With r2SCAN+rVV10, we obtain for Li4ThGe2 [#166] a cell volume (hexagonal axes, 21 atoms) of 391.0 Å³. With PBE, we obtain for Nb4FeSi [P4/mcc] a volume of the unit cell of 193.4 Å³ and a number of atoms in the cell of 12. With r2SCAN, we obtain for Y2PtGe2 [#127] a volume of the conventional unit cell (10 atoms) of 201.8 Å³. Calculations on CdHgSeTe [#160] with LDA yield a unit-cell volume (hexagonal axes, 12 atoms) of 368.7 Å³.